Simulation summary

compound, symmetry, method, result
KNa2B3O6, "C2, no. 5", DFT (r2SCAN), unit cell volume (48 atoms) 575.0 Å³
ZrHf2TiS8, "C222, no. 21", DFT-PBE, unit cell volume 557.2 Å³; number of atoms in the cell 24
Au2SO3, "R-3, no. 148", DFT (r2SCAN), "unit-cell volume (hexagonal axes, 36 atoms) 722.9 Å³"
BaMgAgGe2, "I-4m2, no. 119", DFT-PBEsol, unit cell volume (10 atoms) 228.7 Å³; volume per atom 22.87 Å³
wurtzite InN, "P63mc, no. 186", DFT-PBEsol, unit-cell volume 62.00 Å³; number of formula units Z 2; volume per atom 15.50 Å³
LiCuGeSe3, "P1, no. 1", DFT (r2SCAN), cell volume V (12 atoms) 268.0 Å³
MgZnO2, "P4/mmm, no. 123", SevenNet-l3i5 (machine-learned potential), cell volume (4 atoms) 39.78 Å³
Y2S2Se, "Immm, no. 71", DFT (LDA), cell volume V (Z = 2) 258.8 Å³